Crystal & Space group & Method & Result \\
\hline
Sb₂SeTe₂ & R3m, No. 160 & vdW-DF-C09 & cell volume (hexagonal axes) 459.5 Å³; number of atoms in the cell 15 \\
Ti₉C₂N₄ & P3̄c1, No. 165 & DFT-r2SCAN & unit cell volume 341.7 Å³; number of formula units Z 2 \\
inverse perovskite Ba₃SiO & - & r²SCAN+rVV10 & unit cell volume 607.4 Å³; number of atoms in the cell 20 \\
Ba2InGaO4F2 & I4/mmm & CHGNet 0.3.0 (machine-learned potential) & unit-cell volume 294.9 Å³; number of formula units Z 2 \\
barium platinum oxide Ba₄Pt₃O₉ & P1, No. 1 & DFT-r2SCAN & conventional cell volume 765.1 Å³; number of atoms in the cell 48 \\
Zr2TiAg2 & Cmmm & DFT-r2SCAN & unit-cell volume 201.6 Å³; number of atoms in the cell 10 \\
MgZnO2 & Pmn21 & DFT-r2SCAN & unit cell volume (8 atoms) 94.44 Å³ \\
lutetium disilicate & Fd3̄m, No. 227 & DFT-HSE06 & cell volume V 860.6 Å³; number of formula units Z 8; volume per atom 9.780 Å³ \\
RuCu₃Al₆ intermetallic & P3m1, No. 156 & DFT-r2SCAN & unit cell volume 148.4 Å³; number of formula units Z 1 \\
In₂B₃PSb₄ & R3m, No. 160 & rSCAN & unit cell volume (hexagonal axes) 665.3 Å³; number of formula units Z 3; volume per atom 22.18 Å³ \\
Sr3Te4 & C2/m & r²SCAN+rVV10 & cell volume V 537.7 Å³; number of formula units Z 2; volume per atom 38.41 Å³ \\
magnesium nickel antimonide MgNiSb & R3̄m, No. 166 & r²SCAN+rVV10 & conventional cell volume (hexagonal axes) 328.1 Å³; number of atoms in the cell 18 \\
CuBS2 & P3m1 & r²SCAN+rVV10 & unit cell volume 57.16 Å³; number of atoms in the cell 4 \\
silver scandium aluminum oxide Ag₃Sc₂AlO₆ & C2/m, No. 12 & DFT-PBEsol & unit-cell volume (Z = 2) 303.6 Å³ \\
molybdenum tetraboride & P6₃/mmc, No. 194 & DFT (LDA) & unit cell volume 79.77 Å³; number of formula units Z 2 \\
Ti₂Na₂Sb₂O & I4/mmm, No. 139 & DFT-PBE & unit-cell volume 290.1 Å³; number of formula units Z 2 \\
lithium bismuth antimonide Li₉Bi₂Sb & Immm, No. 71 & SevenNet-l3i5+D3(BJ) (machine-learned potential) & cell volume V (Z = 2) 416.9 Å³ \\
YZrNi₄Ga₂ intermetallic & P6̄m2, No. 187 & MACE-MPA-0 (machine-learned potential) & cell volume (8 atoms) 124.8 Å³; volume per atom 15.60 Å³ \\
Mg₂SeS & R3m, No. 160 & DFT-r2SCAN & unit-cell volume (hexagonal axes) 293.3 Å³; number of formula units Z 3; volume per atom 24.44 Å³ \\
cesium palladium chromium fluoride CsPdCrF₆ & Imma, No. 74 & PBE+U & conventional cell volume 621.7 Å³; number of formula units Z 4 \\
TiCu₂Ga₇ intermetallic & I4/mmm, No. 139 & DFT-r2SCAN & volume of the unit cell (20 atoms) 313.8 Å³ \\
Co₂Ir₃Al₄ intermetallic & Pmmm, No. 47 & PET-OMat-S (machine-learned potential) & unit-cell volume (9 atoms) 149.8 Å³ \\
Mn₂Na₂OSe₂ & I4/mmm, No. 139 & DFT-r2SCAN & conventional cell volume (14 atoms) 257.5 Å³ \\
molybdic oxide & P4/nmm, No. 129 & PET-OMAD-S (machine-learned potential) & unit cell volume (8 atoms) 112.6 Å³; volume per atom 14.07 Å³ \\
AlIn₂SbAs₂ & Imm2, No. 44 & PET-OMat-S (machine-learned potential) & volume of the conventional unit cell 356.3 Å³; number of atoms in the cell 12 \\
LaAuAs & I41md & DFT-PBEsol & unit cell volume 279.8 Å³; number of atoms in the cell 12 \\
ZrAgIn & P63/mmc & DFT-r2SCAN & unit-cell volume (Z = 2) 122.6 Å³ \\
lithium magnesium indium oxide LiMgInO₃ & Imm2, No. 44 & DFT-r2SCAN & unit cell volume (12 atoms) 122.7 Å³; volume per atom 10.22 Å³ \\
L10 FePt & P4/mmm & DFT-HSE06 & unit-cell volume 28.46 Å³; number of atoms in the cell 2 \\
Ti2HfCN2 & P-3m1 & DFT (LDA) & volume of the unit cell (6 atoms) 60.37 Å³ \\
Hg₆CdZn₃S₂Te₈ & Cm, No. 8 & PET-OMat-S (machine-learned potential) & unit cell volume 1301 Å³; number of formula units Z 2 \\
ZnLi₂SiSe₂Te₂ & C2, No. 5 & DFT-r2SCAN & conventional cell volume 406.9 Å³; number of atoms in the cell 16 \\